Formula, Space group, Theory, Result
Sr2Ni3, "P-3m1, No. 164", r2SCAN+rVV10, log-log slope of magnetic moment versus volume 1.43; bulk modulus −V(∂P/∂V) 37.8 GPa
Fe2Ni3Pt3, "Pmmm, No. 47", r²SCAN, PDOS(E_F) of iron 3d orbitals per eV per atom of Fe 0.41; PDOS(E_F) of nickel 3d orbitals per eV per atom of Ni 0.72; PDOS(E_F) of platinum 5d orbitals per eV per atom of Pt 0.27